Calculated properties

Task: estimate the G0W0@HSE06 with spin-orbit coupling result for Cs2Th2Te5 (space group Cmce).
Answer: E_inv (G0W0, negative for inverted bands) 0.70 eV and energy margin of the class assignment at the G0W0 level 0.70 eV

Task: estimate the G0W0@HSE06 with spin-orbit coupling result for Mg2SnSiN4 (space group I-42m).
Answer: E_inv (G0W0, negative for inverted bands) 3.96 eV and energy margin of the class assignment at the G0W0 level 3.96 eV

Q: What does G0W0@HSE06 with spin-orbit coupling give for chalcopyrite ZnSnSb₂?
A: The E_inv (G0W0, negative for inverted bands) is 0.39 eV, the energy margin of the class assignment at the G0W0 level is 0.39 eV and the persistent inversion energy in the single-shot GW approximation is 0.39 eV.